According to r2SCAN+rVV10, Pd(111)/Si-terminated Ti3SiC2(0001) (312 MAX type) has an interface distance d_int of 1.79 Å. At the r2SCAN+rVV10 level, Cr(110)/La-terminated La2SiO5(010) (X1 oxyorthosilicate type) shows an interface distance d_int of 1.38 Å. According to r2SCAN+rVV10, Cu3Au(111)/HfO2(210) (polar orthorhombic hafnia structure) has an interface distance d_int of 1.99 Å. At the r2SCAN+rVV10 level, Pt(111)/Li-terminated LiAlO2(101) (γ-LiAlO2 type) shows an interface distance d_int of 1.91 Å. At the r2SCAN+rVV10 level, Fe(110)/Ga2O3(100) (β-gallia structure) shows an interface distance d_int of 2.16 Å. According to r2SCAN+rVV10, Ti(0001)/CoSi2(110) (fluorite type) has an interface distance d_int of 2.01 Å. At the r2SCAN+rVV10 level, W(110) on CdF2(111) (fluorite structure) shows an interface distance d_int of 1.81 Å. According to r2SCAN+rVV10, WSe2 monolayer in contact with CuZn(110) has a vertical distance between the monolayer and the surface of 2.68 Å, a WF of the contact of 4.80 eV and a change in E_vac after adding the 2D layer of -0.650 eV. At the r2SCAN+rVV10 level, CuPd(110)/LaAlO3(11−20) (rhombohedral perovskite type) shows an interface distance d_int of 1.81 Å.